Calculations on Mn2Fe5Ni (space group P4mm) with HSE06 hybrid DFT (remark: another spin order may be lower) yield a total spin moment per formula unit of 21.89 μB.
Calculations on Cu2 Mn4 Ni1 Pd5 (space group No. 139) with N12 (remark: another spin order may be lower) yield a net magnetisation per formula unit of 17.38 Bohr magnetons.
With r2SCAN meta-GGA, we obtain for CuZr (space group Pm-3m) (remark: doubtful) a total spin moment of 0.00 μB per formula unit.
Calculations on FeNiSn4 (space group I422) with r2SCAN meta-GGA yield a magnetic moment of 0.00 μB per formula unit.